Pb(111)/YOF(0001) by r2SCAN+rVV10 (remark: this method failed a lab check: a work of adhesion's change between two substrates) → separation work 0.32 J/m^2, work of adhesion Wad (at most 2γ_metal) 0.32 J/m^2, angle of contact 108 deg
BaCuF6 (R-3m, rhombohedral) by DFT-r2SCAN → unscreened Drude plasma frequency ħω_p 1.03 eV, smallest principal Drude plasma energy ħω_p 0.27 eV, energy of the lowest plasmon mode 0.90 eV, above-plasmon transparency window width 0.43 eV, solar-weighted absorptance of an optically thick sample 81 %, daylight transmission at 10 nm thickness 77 %